Simulation summary

Crystal & Symmetry & Functional & Result \\
\hline
ordered TiGe$_{0.5}$Si$_{1.5}$ & Pmmn & r2SCAN meta-GGA & axial strain ε$_a$ (%) at a volume strain of 1% 0.26; percent change in lattice parameter b per 1% change in volume 0.22; Δc/c$_0$ in percent at a ΔV/V$_0$ of 1% 0.52 \\
tetragonal InAgS$_2$ & - & r2SCAN meta-GGA & axial strain ε$_a$ (%) at a volume strain of 1% 0.33; Δc/c$_0$ in percent at a ΔV/V$_0$ of 1% 0.35 \\
CuAu-ordered GaSb$_{0.5}$As$_{0.5}$ & P-4m2 & r2SCAN+rVV10 & axial strain ε$_a$ (%) at a volume strain of 1% 0.34; Δc/c$_0$ in percent at a ΔV/V$_0$ of 1% 0.32 \\
A-type Y$_2$O$_3$ & P-3m1 & r2SCAN meta-GGA & axial strain ε$_a$ (%) at a volume strain of 1% 0.23; Δc/c$_0$ in percent at a ΔV/V$_0$ of 1% 0.55 \\
triclinic CaGe$_2$O$_5$ & - & r2SCAN meta-GGA & axial strain ε$_a$ (%) at a volume strain of 1% 0.52; percent change in lattice parameter b per 1% change in volume 0.12; Δc/c$_0$ in percent at a ΔV/V$_0$ of 1% 0.36 \\
1T-VS$_2$ & P-3m1 & r2SCAN+rVV10 & axial strain ε$_a$ (%) at a volume strain of 1% 0.13; Δc/c$_0$ in percent at a ΔV/V$_0$ of 1% 0.75 \\
Al$_4$ThC$_4$ & I4/m & r2SCAN meta-GGA & axial strain ε$_a$ (%) at a volume strain of 1% 0.35; Δc/c$_0$ in percent at a ΔV/V$_0$ of 1% 0.30 \\